According to r2SCAN, Ba2F5O8Si2Y3 [Pba2] has a vibrational free energy (50 K) of 65 meV/atom, a vibrational free energy (100 K) of 63 meV/atom, a vibrational free energy (200 K) of 52 meV/atom, a vibrational free energy (298 K) of 33 meV/atom, a vibrational free energy (600 K) of -61 meV/atom and a vibrational free energy (1000 K) of -241 meV/atom.

At the r2SCAN+rVV10 level, a film of ScAl3(111) (Pm-3m) on RbH(100) (Fm-3m) shows a shortest distance across of 1.75 Å and an interface dipole of 3.38 eV.

At the r2SCAN level, Cu2Li2PuSe4 [C2/m] shows a volume of 21 Å³ per atom.

According to r2SCAN+U, Ca2O3V [Immm] has a field gradient Vzz (Ca) of -0.89 ×10²¹ V/m², a field gradient's asymmetry (Ca) of 0.92, a quadrupole coupling size (Ca) of 0.877 MHz, a highest NQR line (Ca) of 0.171 MHz, a field gradient Vzz (V) of 2.87 ×10²¹ V/m² and a field gradient's asymmetry (V) of 0.25.

According to r2SCAN, La3Ni2Au4 [C2/m] has an absorption of a small sphere in water (400 to 700 nm) of 21 μm²/μm³ and an absorption of a small sphere in water (700 to 1350 nm) of 6.2 μm²/μm³.

At the LDA level, Ba3ZrTi2O9 [Pmm2] (+1% biaxial strain in the (010) plane) (remark: doubtful) shows a hole mass (harmonic mean over directions) of 1.281 m_e.

According to MS2, CrInPt2 [P4/mmm] has a net magnetic moment of 0.0 μB per atom.

According to r2SCAN, B5O12Sc3 [Pmna] has a shear modulus of 122 GPa, a Young's modulus of 308 GPa, a Poisson ratio of 0.26, a density of 3.76 g/cm³, a hydrostatic bulk modulus of 211 GPa and a universal anisotropy index of 0.45.

According to r2SCAN, Cu4Ho3Sn4 [Immm] has a states at the Fermi level per eV per atom of its element (Ho 5d) of 0.34, a states at the Fermi level per eV per atom of its element (Cu 3d) of 0.062, a states at the Fermi level per eV per atom of its element (Sn 5s) of 0.011 and a states at the Fermi level per eV per atom of its element (Sn 5p) of 0.16.

At the r2SCAN level, Al2GeN4Zn [I-42m] shows a percent change of axes for 1 percent of volume (a) of 0.34 and a percent change of axes for 1 percent of volume (c) of 0.33.

According to HSE06, the (1 0 0) facet of CaCrCuS3 [P21/m] (Cu termination above S, from the bulk band edges) has a surface ionization energy of 5.4 eV.

According to r2SCAN, Y3GaOS [P21/m] has a resistivity times mean free path along worst axis of 74.2 ×10⁻¹⁶ Ω m².

According to r2SCAN+rVV10, C8H18Cl3O5Pr [P-1] (remark: 4f levels left out) has an energy above hull of 167 meV/atom and a density of 2.12 g/cm³.

According to r2SCAN+rVV10, Pa2SbTe [P63/mmc] has a net magnetic moment of 0.0 μB per atom.

According to HSE06, Te incorporated on the Se sublattice (site 2 of 2) in IrLa6P2Se3 [P-1] (1 in 9) has a density of states within about 0.4 eV of the Fermi level of 0.433 states/eV per atom.

According to r2SCAN, ScTi2Pt9 [P4/mmm] has a formation energy of -1.0 eV per atom.

At the r2SCAN level, AgAl6Zn [Amm2] shows a plasma frequency of 9.73 eV, a rms Fermi velocity of 13.0 ×10⁵ m/s, a resistivity times mean free path of 7.14 ×10⁻¹⁶ Ω m², a lowest plasma frequency of 8.99 eV, a highest plasma frequency of 11.00 eV and a resistivity times mean free path along best axis of 5.65 ×10⁻¹⁶ Ω m².

At the r2SCAN+rVV10 shifted to the HSE06 gap level, SrLaAsSe [R3m] shows a refractive index at 589 nm (across c) of 3.33 and a refractive index at 589 nm (along c) of 3.34.

According to r2SCAN, the (3 1 0) facet of ordered Hf0.8Ti0.2N [I4/m] (Hf4TiN5 termination above Hf4TiN5) has a moment within spheres of topmost atoms (Ti) of 0.00 μB.

At the r2SCAN+rVV10 level, Cl6CsCu [P-1] shows a nearest neighbours (Cl–Cl) of 2.07 Å, a nearest neighbours (Cu–Cl) of 2.16 Å and a nearest neighbours (Cs–Cl) of 3.44 Å.

According to PBEsol, BeMg3S4 [I-42m] has a lowest optical phonon at the zone centre (negative if imaginary) of 127.7 cm⁻¹.

At the r2SCAN + SOC level, BiK5O5 [C2/c] shows a valence spin splitting of 0.00 meV, a valence spin splitting coefficient α of 0.00 eV Å, a conduction spin splitting of 0.00 meV and a conduction spin splitting coefficient α of 0.00 eV Å.

At the r2SCAN level, HfVZn2 [R3m] (remark: the magnetic order is undecided) shows a largest atomic moment of 2.51 μB, a magnetisation of 0.11 T and a size of the spin polarisation at Fermi level of 3 %.

According to r2SCAN, IrLa3Pt2Sn3 [P-62m] has an elastic constant (C11) of 161 GPa, an elastic constant (C12) of 59.9 GPa, an elastic constant (C13) of 82.4 GPa, an elastic constant (C33) of 181 GPa and an elastic constant (C44) of 53.0 GPa.

According to r2SCAN with HSE06 band edges, N incorporated on the O sublattice in ordered Mg0.125Zn0.875O [Cm] (site 2a at 0.28 0 0.67, in the growth that favours it most) has a formation energy with Fermi level at valence band top (charge +2) of 2.09 eV, a formation energy with Fermi level at valence band top (charge +1) of 1.53 eV, a formation energy with Fermi level at valence band top (charge 0) of 2.39 eV and a formation energy with Fermi level at valence band top (charge -1) of 4.10 eV.

At the r2SCAN level, BaC2N4Zn [Pbca] shows an electron Frohlich coupling of 3.35, an electron polaron binding of 148 meV, an electron polaron mass of 2.1 m_e and a mean longitudinal polar phonon of 42 meV.

At the r2SCAN level, BrCa4ClH6 [C2/m] (+1.5% biaxial strain in the (010) plane, other dimensions held) shows an energy relative to the unstrained cell of 2.065 meV/atom and a mean in-plane stress, positive in tension of 1.460 GPa.

At the HSE06 level, the (1 0 0) facet of Co3Ta [I4/mmm] (7.2 Å film) shows a density of states within about 0.2 eV of the Fermi level of 0.226 states/eV per atom, a spin polarisation near the Fermi level of -9.18 % and a largest spin moment on one atom of 1.960 μB.

According to PBEsol, the (0001) surface of MgVMo3N6 [P6322] has a surface energy of 2.1 J/m².

According to HSE06, the (1 1 1) facet of Ir3Rh [Pm-3m] (4.4 Å film) (remark: doubtful) has a density of states within about 0.2 eV of the Fermi level of 0.800 states/eV per atom.

At the r2SCAN+rVV10 level, Cs3GeTe3 [C2/c] shows a net magnetic moment of 0.0 μB per atom.

At the r2SCAN+U level, F4In2Mn [I4/mmm] shows an energy above hull of 126 meV/atom and a density of 4.95 g/cm³.